First-principles data

Experiment gives MgFe2O4 (magnesioferrite, Fd-3m) a formation enthalpy of -1441.5 kJ/mol, or -2.1343 eV/atom (298.15 K). Within r2SCAN+U, inverse spinel magnesium ferrite (space group P4₁22) is found to have an energy of formation of -2.11 eV per atom.